* tetragonal NiSiP₂ (space group P-4m2), neutral Si antisite on the P site, 32-atom cell, from the pure elements: HSE06 (remark: doubtful: it includes the strain energy of another functional's geometry) formation enthalpy 1.03 eV
* C12A7 electride (Ca₆Al₇O₁₆), neutral vacant O site, site 16c at 0.07 0.07 0.07, O-rich: r2SCAN formation enthalpy 6.34 eV
* orthorhombic Ga₃NAs₂ (space group Pmm2), neutral vacant N site, 24-atom cell, from the pure elements: r2SCAN formation enthalpy 1.74 eV
* monoclinic Ag₂CdSiSeS₃ (space group Cm), neutral vacant Se site, Se-rich: r2SCAN formation enthalpy 2.28 eV